DFT results

Compound & Symmetry & System & Method & Remark & Result & observed \\
\hline
K3Mg2PdF9 & P-3m1 & - & DFT-HSE06 & - & theoretical smallest direct band-gap energy E$_g$,dir 4.26 eV & - \\
Li2HgSiO4 & I-42m & - & DFT-HSE06 & - & theoretical smallest direct band-gap energy E$_g$,dir 3.77 eV; theoretical band gap including spin-orbit coupling 2.69 eV; theoretical SOC-corrected minimum direct gap 3.74 eV & - \\
Mg(NH3)2Cl2 & Imma & - & GW (G₀W₀@r2SCAN) & - & theoretical smallest direct band-gap energy E$_g$,dir 8.30 eV; Z$_{VBM}$ 0.82; quasiparticle weight at the conduction band minimum 0.87 & - \\
SnS & P213 & - & DFT-HSE06 & - & theoretical smallest direct band-gap energy E$_g$,dir 2.16 eV & SnS (orthorhombic, Pnma): smallest direct gap = 1.3 eV (approximate) \\
pyrochlore Y$_2$Hf$_2$O$_7$ & Fd$\bar{3}$m, no. 227 & - & DFT-HSE06 & - & theoretical smallest direct band-gap energy E$_g$,dir 4.80 eV; theoretical band gap including spin-orbit coupling 4.72 eV; theoretical SOC-corrected minimum direct gap 4.72 eV & - \\
Sr$_3$C$_4$Te & C2/m, no. 12 & - & DFT-HSE06 & - & theoretical smallest direct band-gap energy E$_g$,dir 2.74 eV & - \\
Na2TlRuCl8 & P2/m & - & DFT-HSE06 & - & theoretical smallest direct band-gap energy E$_g$,dir 1.89 eV & - \\
ordered Hf$_{0.5}$Ti$_{0.5}$O$_2$ & I4$_1$/a, no. 88 & - & DFT-HSE06 & - & theoretical smallest direct band-gap energy E$_g$,dir 5.12 eV; theoretical band gap including spin-orbit coupling 4.97 eV & Hf0.5Ti0.5O2 (orthorhombic, Pbcn): optical gap = 3.42 eV (film, annealed, indirect allowed transition, XPS Hf:Ti 0.38:0.62, optical absorption) \\
TiS$_2$ & P6$_3$/mmc, no. 194 & - & GW (G₀W₀@HSE06) & - & theoretical smallest direct band-gap energy E$_g$,dir 1.33 eV; Z$_{VBM}$ 0.75; quasiparticle weight at the conduction band minimum 0.72 & - \\
Na$_5$Ni$_2$(CO$_3$)$_2$(PO$_4$)$_2$ & Pm, no. 6 & - & DFT-HSE06 & - & theoretical smallest direct band-gap energy E$_g$,dir 1.23 eV & - \\
Nd$_3$Sc$_2$Ga$_3$O$_{12}$ garnet & - & - & DFT-HSE06 & 4f levels left out & theoretical smallest direct band-gap energy E$_g$,dir 5.05 eV & - \\
ilmenite FeTiO$_3$ & - & on the r2SCAN+U structure & B3LYP & - & theoretical smallest direct band-gap energy E$_g$,dir 2.82 eV & - \\
Cs$_4$HgGa$_2$SiTe$_8$ & Cc, no. 9 & - & DFT-HSE06 & - & theoretical smallest direct band-gap energy E$_g$,dir 1.30 eV; theoretical band gap including spin-orbit coupling 1.17 eV & - \\
Ba4Ga2O7 & P21/c & - & DFT-HSE06 & - & theoretical smallest direct band-gap energy E$_g$,dir 5.07 eV; theoretical band gap including spin-orbit coupling 5.04 eV & - \\
RbCuTe & P4/nmm, no. 129 & - & DFT-HSE06 & - & theoretical smallest direct band-gap energy E$_g$,dir 1.58 eV; theoretical band gap including spin-orbit coupling 1.33 eV & - \\
Ba$_2$Cu(AsO$_4$)$_2$ & P$\bar{1}$, no. 2 & - & DFT-HSE06 & - & theoretical smallest direct band-gap energy E$_g$,dir 4.18 eV & - \\